First-principles data

| Compound | Symmetry | System | Theory | Remark | Result |
|---|---|---|---|---|---|
| NiSi | P63/mmc | - | DFT-LDA | - | softest optical mode frequency at q = 0 (negative if unstable) 187.3 cm-1 |
| Sc4Zr2Ga3N3 | C2/c | - | r²SCAN | - | ⟨q_Bader⟩(Sc) 1.60 e; ⟨q_Bader⟩(Zr) 1.61 e; ⟨q_Bader⟩(Ga) -1.22 e; ⟨q_Bader⟩(N) -1.99 e |
| V2Mo6Al | C2/m | - | r²SCAN | - | average QTAIM atomic volume of V 11.2 Å³; average QTAIM atomic volume of Mo 17.0 Å³; average QTAIM atomic volume of Al 10.3 Å³ |
| Pm-3n Mo3Ga(110) on P3121 Te(10-10) | - | - | r2SCAN+rVV10 | - | minimum interfacial distance 2.73 Å; interface dipole -0.83 eV |
| VCrGe2O8 | Imm2 | - | HSE | - | maximum spin magnetic moment on a single atom 2.535 μB; formation energy referenced to the I41md phases of CrGeO4 and VGeO4 12.54 meV atom⁻¹ |
| NaGdSe2 | R-3m | -2.4% biaxial strain in the (0001) plane | PET-OMat-S (machine-learned potential) | - | softest optical mode frequency at q = 0 (negative if unstable) 106.1 cm-1 |
| CaMnOSe | Cmc21 | - | r²SCAN | - | average QTAIM atomic volume of Ca 13.3 Å³; average QTAIM atomic volume of Mn 13.6 Å³; average QTAIM atomic volume of O 16.1 Å³; average QTAIM atomic volume of Se 35.0 Å³ |
| Ga3BP4 | P-4m2 | (001) biaxial strain, ε = +1.5% | GFN1-xTB (tight binding) | - | volume per atom 20 Å³ per atom |
| RbMg4Mn6O15 | Im-3m | (310) facet, O-terminated, with 2 Mg (out of Mg2Mn2O2), O, Mn (out of Mn2O2) and 2 O beneath | r²SCAN | - | work function Φ 4.0 eV |
| RbPrBeF6 | P21/m | - | r²SCAN | - | ΔHf -3.8 eV per atom |
| SrLaAsS | R3m | - | HLE17 | - | reciprocal of the direction-averaged inverse hole effective mass 1.052 m_e |
| Ag4InF8 | R-3m | - | r²SCAN | - | T_ord (mean field) 219 K; Curie-Weiss temperature θCW 102 K; bandwidth of spin-wave excitations 1800 meV |
| NbIr3 | Pm-3m | +2.25% biaxial strain in the (001) plane, other dimensions held | GGA-PBEsol | - | softest optical mode frequency at q = 0 (negative if unstable) 119.2 cm-1 |
| Rb2K3LiI6 | C2/m | - | r2SCAN+rVV10 | - | volume per atom 42 Å³ per atom |
| Cu2HgSnS4 | I-42m | p-type conduction | HSE06 + SOC | - | Seebeck coefficient α for a doping density of 1e+18/cm³ at 600 K 645 uV/K; Seebeck coefficient α for a doping density of 1e+19/cm³ at 600 K 451 uV/K; Seebeck coefficient α for a doping density of 1e+20/cm³ at 600 K 266 uV/K; Seebeck coefficient α for a doping density of 1e+21/cm³ at 600 K 110 uV/K |
| OsOCl2 | Immm | - | r²SCAN | - | density of states within about 0.2 eV of the Fermi energy 0.217 states/eV per atom; ⟨vF⟩ 8.230 10⁵ m/s |
| K2MnPo2 | Ibam | - | r2SCAN+rVV10 shifted to the HSE06 gap | - | n (E ∥ a, λ = 589 nm) 2.52; real part of the refractive index for E ∥ b at 589 nm 2.54; c-axis refractive index at 589 nm 2.68 |
| Cs3CrO8 | I-42m | - | AM05 | - | maximum spin magnetic moment on a single atom 0.948 μB |
| Na2YBiSe4 | P2/m | - | r2SCAN+SOC | doubtful | average electron effective mass 0.36 m_e |
| amorphous Zr2Al2O7 | - | interstitial B, mean over sites | HSE | this method missed its lab check; a learned potential made the glass; only 3 of 6 sites gave a value | +2 → +3 charge transition level above the valence band top, atoms fixed in the relaxed structure of charge state +2 2.40 eV; Ec − E_vert(+2→+3) 2.99 eV |
| Nb3Co2Cu | P4/mmm | - | MACE-MPA-0 (machine-learned potential) | - | volume per atom 15 Å³ per atom |
| ordered Mg0.5Zn0.5Se | Pmn21 | point defect Vac_Zn, growth conditions most conducive to defect formation | r2SCAN+rVV10 with HSE06 band edges | - | formation energy at the VBM for charge state +4 2.47 eV; formation energy at the VBM for charge state +3 1.72 eV; formation energy at the VBM for charge state +2 1.53 eV; formation energy at the VBM for charge state 0 2.76 eV; formation energy at the VBM for charge state -1 2.98 eV; formation energy at the VBM for charge state -2 4.54 eV |
| ZnMnIn4S8 | Cm | - | r2SCAN+rVV10 shifted to the HSE06 gap | - | refractive index extrapolated to infinite wavelength 2.42; electronic dielectric constant 5.85; refractive index n (λ = 589 nm) 2.58; optical birefringence (λ → ∞) 0.097; optical birefringence at 589 nm 0.150; direct-transition absorption onset at α = 1 × 10⁴ cm⁻¹ 2.55 eV |
| blödite-type Na2Co(SO4)2·4H2O | - | - | r2SCAN+U | - | elastic stiffness C11 61.7 GPa; elastic stiffness C12 27.0 GPa; elastic stiffness C13 29.3 GPa; elastic stiffness C22 58.3 GPa; elastic stiffness C23 20.7 GPa; elastic stiffness C33 76.1 GPa |